Calculations on Mg2Sn2P3As [C2] with r²SCAN yield a lowest zone-center optical phonon frequency (negative if imaginary) of 83.14 cm-1. With PBEsol, we obtain for Mg3CdO2S2 [C2] (at the lattice parameters of Mg3ZnO2S2) a lowest zone-center optical phonon frequency (negative if imaginary) of 78.23 cm-1, an average ε_∞ of 4.581 and an isotropically averaged refractive index n(λ → ∞) of 2.140. With r²SCAN, we obtain for InAl2 [C2/m] a lowest zone-center optical phonon frequency (negative if imaginary) of 29.68 cm-1. Calculations on CaZn2In [P4/mmm] with GAM yield a lowest zone-center optical phonon frequency (negative if imaginary) of 89.40 cm-1. Calculations on RbGeBi [P6_3mc] with SevenNet-0 (machine-learned potential) yield a lowest zone-center optical phonon frequency (negative if imaginary) of 20.47 cm-1. Calculations on Mg2CdZnTe4 [P-4m2] with LDA+U yield a lowest zone-center optical phonon frequency (negative if imaginary) of 32.43 cm-1, an average ε_∞ of 7.109, an isotropically averaged refractive index n(λ → ∞) of 2.666 and an optical anisotropy Δn (n_e − n_o) of -0.025. Calculations on HfSiO4 [I41/amd] (+2% biaxial strain in the (110) plane, other dimensions held) with r²SCAN yield a lowest zone-center optical phonon frequency (negative if imaginary) of 135.8 cm-1. Calculations on NaSr2InI2Br4 [P1] with r²SCAN+D3(BJ) yield a lowest zone-center optical phonon frequency (negative if imaginary) of 26.88 cm-1, an average ε_∞ of 3.313 and an isotropically averaged refractive index n(λ → ∞) of 1.820. Calculations on NiGaP [F-43m] with LDA yield a lowest zone-center optical phonon frequency (negative if imaginary) of 228.2 cm-1. Calculations on Mg3Cu3S4Te2 [P3m1] with r²SCAN yield a lowest zone-center optical phonon frequency (negative if imaginary) of 18.00 cm-1. With r²SCAN, we obtain for Fe2Pd4CuPt [Cmmm] (under 12 GPa) a lowest zone-center optical phonon frequency (negative if imaginary) of 52.67 cm-1. Calculations on MgCdCu4O6 [Pmm2] with SevenNet-l3i5 (machine-learned potential) yield a lowest zone-center optical phonon frequency (negative if imaginary) of 71.76 cm-1.